| compound | space group | theory | remark | result |
|---|---|---|---|---|
| triclinic MgTiSnO₂(AsO₄)₂ | P-1 | r2SCAN+rVV10 | - | total magnetic moment per formula unit 0.00 μB |
| monoclinic Na₃Fe₄S₆ | Cm | r2SCAN | - | total spin moment 0.00 μB/formula unit |
| monoclinic ZnAl₂Si₂ | P2/c | r2SCAN | - | net moment per formula unit 0.00 μB |
| tetragonal Sr₄MgIn | P4/mmm | r2SCAN | - | total spin moment 0.67 μB per formula unit |
| tetragonal RaEu₂PdO₅ | P4/mbm | r2SCAN | - | magnetic moment 12.00 μB/formula unit |
| rhombohedral Cu₂MnSn₃O₈ | R-3m | r2SCAN+U | the magnetic order is undecided | total spin moment 0.00 μB/formula unit |
| Mn6BGe2 | P-62m | PBEsol | - | total magnetic moment 7.08 μB/formula unit |
| tetragonal AuSn₂SiAs₃ | P4/mmm | r2SCAN+rVV10 | - | total magnetic moment per formula unit 0.00 μB |
| rhombohedral La₄O₅F₂ | R-3m | r2SCAN | - | total magnetic moment 0.00 μB per formula unit |
| tetragonal UCu₂Si₂ | I4/mmm | r2SCAN | - | M_tot per f.u. 0.00 μ_B |
| tetragonal BeAl₂Te₄ | I-4 | HSE06 | - | net magnetic moment 0.00 μB/formula unit |
| rhombohedral TlAuF₆ | R-3m | HSE06 | - | magnetic moment per formula unit 0.00 μB |
| Mo3VSe8 | P-6m2 | rMS-RPBEl | - | total spin moment 0.98 μB/formula unit |
| hexagonal ScAgBe₄ | P-6m2 | r2SCAN | - | magnetic moment per formula unit 0.00 μB |
| tetragonal Y₂MgCoC | P4/mmm | r2SCAN | - | magnetic moment per formula unit 0.00 μB |
| rhombohedral Ni₅O₈ | R-3m | r2SCAN+U+rVV10 | - | magnetic moment per formula unit 0.00 μB |
| orthorhombic InAl₄N₅ | Pna2₁ | HSE06 | - | total magnetic moment per formula unit 0.00 μB |
| rhombohedral LaIr₄Ge₃P₉ | R3 | r2SCAN | - | magnetic moment 0.00 μB per formula unit |
| tetragonal Nb₃O₇ | I-4m2 | r2SCAN | - | magnetic moment 0.00 μB per formula unit |
| rhombohedral Sr₂ZnSeO₆ | R-3m | r2SCAN | - | total spin moment 0.00 μB/formula unit |
| monoclinic Eu₂NiMnO₆ | P2₁/c | r2SCAN+U | - | total spin moment per formula unit 17.0 μB |
| tetragonal Lu₂CoAl₄Ge₂ | I4/mmm | r2SCAN | - | total magnetic moment 0.00 μB per formula unit |
| orthorhombic AgCoSeCl | I2₁2₁2₁ | r2SCANh | - | total spin moment 0.00 μB/formula unit |
| orthorhombic ZnSbO₂Cl | Cmcm | r2SCAN+D4 | - | magnetic moment per formula unit 0.00 μB |
| Sr2FeBiO6 | Fm-3m | LAK | not the ground state | total spin moment 5.00 μB per formula unit |
| orthorhombic MgZnAl₂GeTe₃ | Pmc2₁ | HSE06 | - | total magnetization 0.00 μB per formula unit |
| MgMn2Au3 | P4/mmm | r2SCAN | not the ground state | net magnetic moment 8.70 μB per formula unit |
| Ga4(P2O7)3 | P21212 | HSE06 | - | magnetic moment 0.00 μB/formula unit |
| ZnB4N4 | P-3m1 | r2SCAN | - | magnetic moment 0.00 μB per formula unit |
| trigonal Mn₃Fe₂Ni | P3m1 | revTPSS | another spin order may be lower | magnetic moment 16.48 μB/formula unit |
| monoclinic KHP₂O₆ | C2 | r2SCAN | - | total magnetization 0.00 μB per formula unit |
| LaYB4C4 | P4/m | r2SCAN | - | magnetic moment 0.00 μB per formula unit |